First-principles data

Lu3FeO6 (lutetium iron oxide) (Amm2) was studied in r2SCAN, where its total moment μ_tot equals 0.00 μB per formula unit.

Ca3CuAsSe2 (P6_3/mmc) was studied in r2SCAN+rVV10, where its total moment μ_tot equals 0.00 μB per formula unit.

ZrTa2O7 (zirconium tantalum oxide) (Cm) was studied in r2SCAN+rVV10, where its total moment μ_tot equals 0.00 μB per formula unit.

Within r2SCAN+rVV10, CaY7Si8Te24 (P312) is found to have a total moment μ_tot of 0.00 μB per formula unit.

Within PBE, the Sc-Pt compound Sc3Pt5 (P4/mmm) is found to have a total moment μ_tot of 0.00 μB per formula unit.

Within r2SCAN+rVV10, KBaBr3 (R-3) is found to have a total moment μ_tot of 0.00 μB per formula unit.

Within r2SCAN, the Cr-Pd compound Cr3Pd7 (C2/m) (remark: not the ground state) is found to have a total moment μ_tot of 10.66 μB per formula unit.

CsCeZnS3 (cesium cerium zinc sulfide) (Cmcm) was studied in r2SCAN+rVV10, where its total moment μ_tot equals 0.00 μB per formula unit.

Within r2SCAN, RbOsF6 (rubidium osmium fluoride) (R-3) is found to have a total moment μ_tot of 0.00 μB per formula unit.

Ba2Ag2I (barium silver iodide) (R-3m) was studied in r2SCAN+rVV10, where its total moment μ_tot equals 0.00 μB per formula unit.

TiCo4Ga (F-43m) was studied in r2SCAN (remark: doubtful), where its total moment μ_tot equals 5.95 μB per formula unit.

Li5PSe4Cl2 (Amm2) was studied in r2SCAN, where its total moment μ_tot equals 0.00 μB per formula unit.

PtCu2Zn (P4/mmm) was studied in r2SCAN, where its total moment μ_tot equals 0.00 μB per formula unit.

Li2MnS2O8 (P21/c) was studied in PBE+U, where its total moment μ_tot equals 0.00 μB per formula unit.

Within HSE06, YFe2CoC (P4/mmm) (remark: another spin order may be lower) is found to have a total moment μ_tot of 6.17 μB per formula unit.

Within r2SCAN+rVV10, K2LiBAs2 (Pmmn) is found to have a total moment μ_tot of 0.00 μB per formula unit.

Within r2SCAN+rVV10, the Ba-Ga-Sn compound BaGaSn (P6_3/mmc) is found to have a total moment μ_tot of 0.00 μB per formula unit.

Sr3Fe2O5 (Immm) was studied in r2SCAN, where its total moment μ_tot equals 0.00 μB per formula unit.

TcIn14Al16SnSb32 (P-42m) was studied in r2SCAN+rVV10, where its total moment μ_tot equals 5.00 μB per formula unit.

Li2RuO3 (Immm) was studied in SOGGA11 (remark: another spin order may be lower), where its total moment μ_tot equals 0.98 μB per formula unit.

Within r2SCAN, Rb2GeF6 (P-3m1) is found to have a total moment μ_tot of 0.00 μB per formula unit.

Within r2SCAN, Ca3Ni2Zn2P4 (calcium nickel zinc phosphide) (P-3m1) is found to have a total moment μ_tot of 0.6 μB per formula unit.

Within r2SCAN, NiI3 (nickel iodide) (P321) (remark: another spin order may be lower) is found to have a total moment μ_tot of 1.08 μB per formula unit.

SiSeF8 (P-421m) was studied in r2SCAN+rVV10, where its total moment μ_tot equals 0.00 μB per formula unit.